Simulation summary

| Compound | Symmetry | Theory | Result |
|---|---|---|---|
| FeRh4Zn2Ga | #123 | r2SCAN meta-GGA | Fe local moment 3.46 μ_B; Rh local moment 0.34 μ_B |
| BaCuMnSe3 | #63 | r2SCAN meta-GGA | Cu local moment -0.11 μ_B; Mn local moment 4.15 μ_B |